Calculated properties

| compound | symmetry | case | functional | remark | result |
|---|---|---|---|---|---|
| SrEu(CN2)Br2 | Cm | - | r2SCAN meta-GGA | - | quadrupole coupling size (Eu) 130 MHz; highest NQR line (Eu) 36.6 MHz; field gradient Vzz (C) -4.17 ×10²¹ V/m²; field gradient's asymmetry (C) 0.05 |
| rhombohedral Ru2AgSn4 | R-3m | - | PET-MAD-S 1.6 (machine-learned potential) | - | elastic constant C44 48.84 GPa; Poisson's ratio (Hill average) 0.351; longitudinal speed of sound in a polycrystal 3.989 km/s; transverse speed of sound in a polycrystal 1.910 km/s; elastic Debye temperature 230.6 K |
| rhombohedral ordered Mg0.5Cd0.5O | R-3m | O(i) center, under the most favorable growth conditions for the defect | r2SCAN with HSE06 band edges | further charges may be stable | formation energy with Fermi level at valence band top (charge +2) 3.28 eV; formation energy with Fermi level at valence band top (charge 0) 2.95 eV; formation energy with Fermi level at valence band top (charge -1) 6.52 eV; formation energy with Fermi level at valence band top (charge -2) 9.66 eV |
| LaOS | Cmce | (100) surface, ending in half a plane of S over La, from the bulk band edges | r2SCAN meta-GGA | - | surface electron affinity 3.72 eV |
| orthorhombic Y2Zn3Si | Pmc2_1 | - | r2SCAN meta-GGA | - | shear modulus 59.1 GPa; Young's modulus 143 GPa; Poisson ratio 0.21; density 5.71 g/cm³; hydrostatic bulk modulus 81.3 GPa; universal anisotropy index 0.38 |
| ZrNbFe4 | F-43m | - | r2SCAN meta-GGA | - | elastic constant (C11) 254 GPa; elastic constant (C12) 99.0 GPa; elastic constant (C44) 95.0 GPa |
| Ca3RhBi2 | Pnma | - | r2SCAN+rVV10 | - | states at the Fermi level per eV per atom of its element (Ca 3d) 0.13; states at the Fermi level per eV per atom of its element (Rh 4d) 0.73; states at the Fermi level per eV per atom of its element (Bi 6s) 0.008; states at the Fermi level per eV per atom of its element (Bi 6p) 0.35 |
| tetragonal Sc2RhAu | P4/mmm | - | r2SCAN meta-GGA | - | nearest neighbours (Sc–Rh) 2.80 Å; nearest neighbours (Sc–Au) 2.92 Å |
| hexagonal CaRh3Sn2 | P6mm | - | DFT-LDA | doubtful | density of states within about 0.2 eV of the Fermi level 0.497 states/eV per atom |
| ZrTa5Ru6 | P2/m | (001) surface, 6.8 Å film | DFT (PBEsol) | - | work function 4.72 eV |
| AgCd2GaSe4 | I-42m | - | r2SCAN meta-GGA | without LO-TO splitting | highest zone-center phonon frequency 238 cm-1 |
| Pt3Zn2 | R-3m | - | HSE06 hybrid DFT | - | computed band gap 0.00 eV |
| orthorhombic W3B2 | Fddd | - | r2SCAN meta-GGA | - | formation energy -0.27 eV/atom |
| hexagonal YbAuSb (10-10) | P6_3mc | film thickness 16.1 Å | SCAN+rVV10 | doubtful: it includes the strain energy of another functional's geometry | surface energy 1.21 J/m2 |
| LiLaCl4 | I41/a | - | r2SCAN+rVV10 | - | computed band gap 4.64 eV |
| triclinic Er2CuGe4O12 | P-1 | - | r2SCAN+U | - | mean spins with what they induce (Cu) 1 μB |
| monoclinic K5Np2F12 | C2/m | - | HSE06 hybrid DFT | - | computed band gap 0.32 eV |
| cubic TiNbV4 | F-43m | - | PET-OMat-S (machine-learned potential) | - | elastic constant C11 162.4 GPa; elastic constant C12 143.4 GPa; elastic constant C44 0.02 GPa |
| TiCu2Al | P4/mmm | - | RPA@PBEsol | doubtful: it includes the strain energy of another functional's geometry | formation energy -0.20 eV/atom |
| SnHPO3 | Cc | - | r2SCAN+rVV10 | - | computed band gap 3.76 eV |
| trigonal Zr10Si7 | P-31m | - | r2SCAN meta-GGA | - | resistivity times mean free path along worst axis 46.2 ×10⁻¹⁶ Ω m² |
| cubic K4PbU3O12 | Im-3m | - | r2SCAN shifted to the HSE06 gap + spin-orbit coupling | - | onset of direct absorption at 10 per μm 4.10 eV; direct absorption at 589 nm 0.00 per μm; efficiency of an ideal solar cell 0.5 μm thick by direct absorption 1.8 % |
| tetragonal Y2Hf2O5S2 | I4/mmm | holes in the valence band | r2SCAN + spin-orbit coupling | - | Seebeck coefficient at 900 K (doping 1e+18 per cm³) 667 μV/K; Seebeck coefficient at 900 K (doping 1e+19 per cm³) 469 μV/K; Seebeck coefficient at 900 K (doping 1e+20 per cm³) 274 μV/K; Seebeck coefficient at 900 K (doping 1e+21 per cm³) 107 μV/K |
| Fe2VSi | Fm-3m | - | r2SCAN meta-GGA | - | log moment slope with log volume 3.17; hydrostatic bulk modulus 207 GPa |